Simulation summary

triclinic Bi3SbS4Br4 (P1) was studied in r2SCAN+D3(BJ), where its directionally averaged hole effective mass (harmonic mean) equals 1.082 mₑ, its maximum phonon frequency at Γ (simulation cell) equals 321.6 cm^-1 and its excess enthalpy over a mechanical mixture of C2/m SbSBr and C2/m BiSBr equals -4.436 meV/atom.
YPd4Pt (C2/m) was studied in r2SCAN meta-GGA, where its L* (CIELAB colour) equals 81, its a* value equals -2, its CIE b* equals 5 and its chroma (C*_ab) equals 5.